Calculated properties

Formula & Symmetry & Method & Vibrational entropy (50 K) [J/(mol K)] & Vibrational entropy (100 K) [J/(mol K)] & Vibrational entropy (200 K) [J/(mol K)] & Vibrational entropy (298 K) [J/(mol K)] & Vibrational entropy (600 K) [J/(mol K)] & Vibrational entropy (1000 K) [J/(mol K)] \\
\hline
MgCrO4 & C2/m & r2SCAN & 7.8 & 27.6 & 72.0 & 109.8 & 194.4 & 265.8 \\
Ag2MnS3 & Cc & r2SCAN & 51.6 & 103.8 & 182.4 & 236.4 & 337.2 & 412.8 \\